DFT results

Task: estimate the rev-vdW-DF2 result for ZrSnTe10 (Amm2).
Answer: cell volume (24 atoms) 823.1 Å³ and volume per atom 34.29 Å³

Task: estimate the r2SCAN+U result for cuprous ferrite (P42/mmc, No. 131).
Answer: cell volume (8 atoms) 113.4 Å³ and volume per atom 14.18 Å³

Q: What does GGA-PBEsol give for WNb (Pm-3m, No. 221)?
A: The cell volume is 32.97 Å³ and the number of formula units Z is 1.

Q: What does GGA-PBEsol give for NiZrSi (C2/m, No. 12)?
A: The cell volume (12 atoms) is 176.1 Å³ and the volume per atom is 14.67 Å³.